compound	space group	functional	volume-specific absorption cross-section σ_abs/V of a small sphere in H₂O (400–700 nm) [μm²/μm³]	volume-specific absorption cross-section σ_abs/V of a small sphere in H₂O (700–1350 nm) [μm²/μm³]
Al1 Ni5 Zn2	I4/mmm	r2SCAN	23	3.8
Ba3AlSb2O9	P-3m1	r2SCAN	4.9	18
In3 Pd1 Sn1	C2/m	r2SCAN	10	2.6
Au2 Ba1 Bi2	I4/mmm	r2SCAN+rVV10	20	5.2
Pt2CuAl	P4/mmm	r2SCAN	15	3.4
Ba3 Ge1 Pd3	Cmcm	r2SCAN	23	7.2
Ni1 P1 Sc1	Pnma	r2SCAN	13	3.4
AgZnGa2	P4/mmm	r2SCAN	5.7	1.4